monteponite (cadmium oxide)
functional: r2SCAN meta-GGA
specific heat c at T = 300 K: 0.353 J/(g K)

Sr2InRh3O8 (R3m)
functional: r2SCAN meta-GGA
phonon contribution to the Helmholtz free energy (T = 50 K): 63 meV/atom
phonon contribution to the Helmholtz free energy (T = 100 K): 61 meV/atom
phonon contribution to the Helmholtz free energy (T = 200 K): 51 meV/atom
phonon contribution to the Helmholtz free energy (T = 298 K): 34 meV/atom
phonon contribution to the Helmholtz free energy (T = 600 K): -56 meV/atom
phonon contribution to the Helmholtz free energy (T = 1000 K): -231 meV/atom

SiNCl (Pca21)
functional: r²SCAN with spin-orbit coupling
r²SCAN spin-splitting energy ΔE at the VBM: 7 meV
r2SCAN k-linear spin-splitting coefficient at the VBM: 0.08 eV Å
proportion of Rashba-type spin texture at the VB edge calculated with r²SCAN: 50 %
uniaxial share of the spin texture around the valence band maximum, calculated with r2SCAN: 100 %
overall single-axis fraction of the VBM spin texture (r2SCAN): 100 %

MgCu2Ge (Cmcm)
functional: r2SCAN meta-GGA
formation energy per atom: -0.05 eV atom⁻¹

calcite-type scandium borate (R-3c), vacant O site (Va_{O})
functional: DD-RSH-CAM
remark: further charges may be stable
double donor level (+2/+1) above Ev: 4.82 eV
double donor level (+2/+1) below Ec: 3.56 eV
donor level (+1/0) above Ev: 4.87 eV
donor level (+1/0) below Ec: 3.51 eV
acceptor level (0/-1) above Ev: 7.37 eV
acceptor level (0/-1) below Ec: 1.01 eV

C-type scandia, vacancy-Zr pair (Va_{O}–Zr_{Sc})
functional: r2SCAN meta-GGA
triple donor level (+3/+2) above Ev: 2.23 eV
double donor level (+2/+1) above Ev: 2.95 eV
donor level (+1/0) above Ev: 4.03 eV
acceptor level (0/-1) above Ev: 4.43 eV
double acceptor level (-1/-2) above Ev: 4.72 eV

NaAg2ThCl8 (P2/m)
functional: r²SCAN+rVV10 shifted to the HSE06 gap
nb(589 nm): 1.79
principal refractive index at 589 nm (18° from a): 1.87
principal refractive index at 589 nm (axis inclined 13° to c): 1.86

Rb3Ca2PaO6 (C2/m)
functional: HSE06 hybrid DFT
computed Eg: 5.30 eV